First-principles data

According to r2SCAN + SOC, hole carriers in BeCdSe2 (I-42d) has a thermopower at 600 K for a doping level of 1e+18 cm⁻³ of 615 μV K⁻¹, a thermopower at 600 K for a doping level of 1e+19 cm⁻³ of 418 μV K⁻¹, a thermopower at 600 K for a doping level of 1e+20 cm⁻³ of 234 μV K⁻¹ and a thermopower at 600 K for a doping level of 1e+21 cm⁻³ of 97 μV K⁻¹.
At the r2SCAN + SOC level, holes in CaZr(BO3)2 (R-3) shows a thermopower at 600 K for a doping level of 1e+18 cm⁻³ of 792 μV K⁻¹, a thermopower at 600 K for a doping level of 1e+19 cm⁻³ of 594 μV K⁻¹, a thermopower at 600 K for a doping level of 1e+20 cm⁻³ of 396 μV K⁻¹ and a thermopower at 600 K for a doping level of 1e+21 cm⁻³ of 204 μV K⁻¹.
At the r2SCAN + SOC level, hole carriers in La4N2Se2S (C2/m) (remark: The undoped crystal's own electrons and holes change the coefficient by 10 μV/K or more up to 10¹⁸ per cm³ at 900 K, and the second set's often at heavier doping and lower temperature too. Those values hang on the gap, and on giving electrons and holes the same relaxation time. r2SCAN usually makes a gap too narrow. HSE06 gives these bands a gap of 1.62 eV) shows a thermopower at 600 K for a doping level of 1e+18 cm⁻³ of 585 μV K⁻¹, a thermopower at 600 K for a doping level of 1e+19 cm⁻³ of 388 μV K⁻¹, a thermopower at 600 K for a doping level of 1e+20 cm⁻³ of 203 μV K⁻¹ and a thermopower at 600 K for a doping level of 1e+21 cm⁻³ of 81 μV K⁻¹.
At the HSE06 + SOC level, electrons in HfFeIrAl (F-43m) shows a thermopower at 600 K for a doping level of 1e+18 cm⁻³ of -774 μV K⁻¹, a thermopower at 600 K for a doping level of 1e+19 cm⁻³ of -576 μV K⁻¹, a thermopower at 600 K for a doping level of 1e+20 cm⁻³ of -378 μV K⁻¹ and a thermopower at 600 K for a doping level of 1e+21 cm⁻³ of -185 μV K⁻¹.